{"compound": "La4AgN", "space_group": "No. 59", "method": "r2SCAN", "energy above hull [meV/atom]": 78, "cohesive energy [eV/atom]": 4.45, "states at Fermi level [per eV per atom]": 0.98, "unenhanced Sommerfeld coefficient [mJ/(mol K²)]": 13.92, "density [g/cm³]": 6.00}
{"compound": "MgSc3Fe2", "space_group": "P4/mmm", "method": "PBEsol+DMFT", "electronic heat capacity coefficient γ [mJ/(mol K²)]": 22.248}
{"compound": "Ba2InGa2Sb4", "space_group": "No. 12", "method": "r2SCAN+rVV10", "energy above hull [meV/atom]": 55, "cohesive energy [eV/atom]": 3.35, "states at Fermi level [per eV per atom]": 0.19, "unenhanced Sommerfeld coefficient [mJ/(mol K²)]": 4.05, "density [g/cm³]": 6.12, "formation energy with spin-orbit coupling [eV/atom]": -0.649}
{"compound": "BiAlSe2", "space_group": "No. 15", "method": "r2SCAN+rVV10", "energy above hull [meV/atom]": 65, "cohesive energy [eV/atom]": 3.61, "states at Fermi level [per eV per atom]": 0.11, "unenhanced Sommerfeld coefficient [mJ/(mol K²)]": 1.08, "density [g/cm³]": 6.58, "formation energy with spin-orbit coupling [eV/atom]": -0.669}
{"compound": "IrRh2Co4", "space_group": "No. 12", "system": "(100) slab, thickness t = 4.2 Å", "method": "PBEsol+DMFT", "electronic heat capacity coefficient γ [mJ/(mol K²)]": 149.87}
{"compound": "LiMgAuSn", "space_group": "No. 216", "method": "r2SCAN", "energy above hull [meV/atom]": 72, "cohesive energy [eV/atom]": 2.91, "states at Fermi level [per eV per atom]": 0.13, "unenhanced Sommerfeld coefficient [mJ/(mol K²)]": 1.24, "density [g/cm³]": 7.92, "formation energy with spin-orbit coupling [eV/atom]": -0.433}
{"compound": "Ba5Eu", "space_group": "Cmmm", "method": "r2SCAN", "cohesive energy [eV/atom]": 2.06, "states at Fermi level [per eV per atom]": 0.79, "unenhanced Sommerfeld coefficient [mJ/(mol K²)]": 11.22, "density [g/cm³]": 3.68}
{"compound": "rubidium cobalt fluoride (RbCoF3)", "space_group": "No. 221", "method": "r2SCAN+U", "vibrational entropy (50 K) [J/(mol K)]": 10.5, "vibrational entropy (100 K) [J/(mol K)]": 41.0, "vibrational entropy (200 K) [J/(mol K)]": 99.0, "vibrational entropy (298 K) [J/(mol K)]": 141.5, "vibrational entropy (600 K) [J/(mol K)]": 224.0, "vibrational entropy (1000 K) [J/(mol K)]": 286.5}
{"compound": "CaLa2N", "space_group": "No. 164", "method": "r2SCAN+rVV10", "energy above hull [meV/atom]": 39, "cohesive energy [eV/atom]": 4.64, "states at Fermi level [per eV per atom]": 0.42, "unenhanced Sommerfeld coefficient [mJ/(mol K²)]": 3.92, "density [g/cm³]": 4.61}
{"compound": "Y3ScS6", "space_group": "No. 148", "method": "r2SCAN", "isochoric heat capacity (50 K) [J/(mol K)]": 52, "isochoric heat capacity (100 K) [J/(mol K)]": 133, "isochoric heat capacity (200 K) [J/(mol K)]": 206, "isochoric heat capacity (298 K) [J/(mol K)]": 228, "isochoric heat capacity (600 K) [J/(mol K)]": 244, "isochoric heat capacity (1000 K) [J/(mol K)]": 247}
{"compound": "TaCrIr2", "space_group": "I4/mmm", "method": "r2SCAN", "energy above hull [meV/atom]": 40, "cohesive energy [eV/atom]": 6.93, "states at Fermi level [per eV per atom]": 0.68, "unenhanced Sommerfeld coefficient [mJ/(mol K²)]": 6.44, "density [g/cm³]": 17.16, "formation energy with spin-orbit coupling [eV/atom]": -0.509}
{"compound": "Sr2RhP", "space_group": "R3m", "method": "r2SCAN+rVV10", "energy above hull [meV/atom]": 72, "cohesive energy [eV/atom]": 4.14, "states at Fermi level [per eV per atom]": 0.78, "unenhanced Sommerfeld coefficient [mJ/(mol K²)]": 7.40, "density [g/cm³]": 4.26}
{"compound": "YNi5Zn7", "space_group": "No. 44", "method": "r2SCAN, harmonic, at constant volume", "harmonic heat capacity at 298 K by r2SCAN [J/(mol K)]": 307}
{"compound": "praseodymium diphosphide (PrP2)", "space_group": "No. 14", "method": "r2SCAN", "energy above hull [meV/atom]": 17, "states at Fermi level [per eV per atom]": 0.04, "unenhanced Sommerfeld coefficient [mJ/(mol K²)]": 0.24, "density [g/cm³]": 5.05}
{"compound": "La2Pd8B", "space_group": "Amm2", "method": "r2SCAN", "energy above hull [meV/atom]": 22, "cohesive energy [eV/atom]": 4.92, "states at Fermi level [per eV per atom]": 0.37, "unenhanced Sommerfeld coefficient [mJ/(mol K²)]": 9.7, "density [g/cm³]": 9.70}
{"compound": "Ti2CrCoIr2Ga2", "space_group": "No. 115", "method": "r2SCAN", "energy above hull [meV/atom]": 0.0, "cohesive energy [eV/atom]": 5.37, "states at Fermi level [per eV per atom]": 0.15, "unenhanced Sommerfeld coefficient [mJ/(mol K²)]": 2.72, "density [g/cm³]": 10.94, "formation energy with spin-orbit coupling [eV/atom]": -0.671}
{"compound": "SbNiH6", "space_group": "No. 148", "system": "under 3 GPa", "method": "PBEsol+DMFT", "electronic heat capacity coefficient γ [mJ/(mol K²)]": 2.952}
{"compound": "CuSn with Ag on 5 of 10 Cu sites and Al on 1 of 10 Sn sites", "method": "r2SCAN", "remark": "it fails the test of stability", "volume change on forming from the elements [%]": 0.123, "heat of formation [eV/atom]": -0.00326, "energy above competing phases [eV/atom]": 0.053}
{"compound": "TiMoSi3C5", "space_group": "No. 156", "system": "+1% (0001) biaxial strain", "method": "PBEsol+DMFT", "electronic heat capacity coefficient γ [mJ/(mol K²)]": 7.06}
{"compound": "Pd7Te", "space_group": "No. 225", "method": "r2SCAN", "energy above hull [meV/atom]": 40, "cohesive energy [eV/atom]": 3.99, "states at Fermi level [per eV per atom]": 1.29, "unenhanced Sommerfeld coefficient [mJ/(mol K²)]": 24.32, "density [g/cm³]": 11.56, "formation energy with spin-orbit coupling [eV/atom]": -0.112}
{"compound": "Ti3Pd4Sn", "space_group": "No. 51", "method": "r2SCAN", "energy above hull [meV/atom]": 89, "cohesive energy [eV/atom]": 4.75, "states at Fermi level [per eV per atom]": 0.82, "unenhanced Sommerfeld coefficient [mJ/(mol K²)]": 15.52, "density [g/cm³]": 8.89, "formation energy with spin-orbit coupling [eV/atom]": -0.531}
{"compound": "VW4Ge3", "space_group": "No. 140", "system": "-1.5% (001) biaxial strain", "method": "PBEsol+DMFT", "electronic heat capacity coefficient γ [mJ/(mol K²)]": 11.184}
{"compound": "U3Fe4Ge4", "space_group": "No. 71", "method": "r2SCAN", "energy above hull [meV/atom]": 8, "cohesive energy [eV/atom]": 4.88, "states at Fermi level [per eV per atom]": 0.88, "unenhanced Sommerfeld coefficient [mJ/(mol K²)]": 22.8, "density [g/cm³]": 10.49, "formation energy with spin-orbit coupling [eV/atom]": -0.299}
{"compound": "MgPd2Al", "space_group": "No. 225", "method": "r2SCAN", "energy above hull [meV/atom]": 0.0, "cohesive energy [eV/atom]": 4.21, "states at Fermi level [per eV per atom]": 0.36, "unenhanced Sommerfeld coefficient [mJ/(mol K²)]": 3.36, "density [g/cm³]": 7.40}
{"compound": "Ni–Pt glass (72 at.% Ni and 28 at.% Pt)", "method": "r2SCAN", "remark": "a learned potential made the glass", "vibrational entropy at 300 K [k_B per atom]": 4.17, "zero-point energy [meV/atom]": 30.8}
{"compound": "La2PtGa3", "space_group": "No. 69", "method": "r2SCAN", "energy above hull [meV/atom]": 44, "cohesive energy [eV/atom]": 4.60, "states at Fermi level [per eV per atom]": 0.83, "unenhanced Sommerfeld coefficient [mJ/(mol K²)]": 11.76, "density [g/cm³]": 8.04, "formation energy with spin-orbit coupling [eV/atom]": -0.922}
{"compound": "ZrNbI6", "space_group": "C2/m", "method": "PBEsol+DMFT", "electronic heat capacity coefficient γ [mJ/(mol K²)]": 65.800}
{"compound": "TaTiMn4B2", "space_group": "Amm2", "system": "+1.6% uniaxial strain along [100]", "method": "PBEsol+DMFT", "electronic heat capacity coefficient γ [mJ/(mol K²)]": 33.608}
{"compound": "yttrium orthoaluminate (YAlO3)", "space_group": "No. 167", "method": "r2SCAN", "vibrational entropy (50 K) [J/(mol K)]": 5.0, "vibrational entropy (100 K) [J/(mol K)]": 19.0, "vibrational entropy (200 K) [J/(mol K)]": 53.0, "vibrational entropy (298 K) [J/(mol K)]": 84.5, "vibrational entropy (600 K) [J/(mol K)]": 157.0, "vibrational entropy (1000 K) [J/(mol K)]": 217.0}
{"compound": "WFe4Ru", "space_group": "No. 216", "method": "r2SCAN", "energy above hull [meV/atom]": 144, "cohesive energy [eV/atom]": 5.35, "states at Fermi level [per eV per atom]": 1.03, "unenhanced Sommerfeld coefficient [mJ/(mol K²)]": 14.52, "density [g/cm³]": 11.25, "formation energy with spin-orbit coupling [eV/atom]": 0.135}
{"compound": "Y6Pd13Al4", "space_group": "No. 229", "method": "r2SCAN", "energy above hull [meV/atom]": 0.0, "cohesive energy [eV/atom]": 4.97, "states at Fermi level [per eV per atom]": 0.35, "unenhanced Sommerfeld coefficient [mJ/(mol K²)]": 19.1, "density [g/cm³]": 7.90}
{"compound": "SnP2Se3S3", "space_group": "No. 146", "method": "r2SCAN+rVV10", "vibrational entropy (50 K) [J/(mol K)]": 37.8, "vibrational entropy (100 K) [J/(mol K)]": 101.7, "vibrational entropy (200 K) [J/(mol K)]": 205.2, "vibrational entropy (298 K) [J/(mol K)]": 279.9, "vibrational entropy (600 K) [J/(mol K)]": 426.6, "vibrational entropy (1000 K) [J/(mol K)]": 538.2}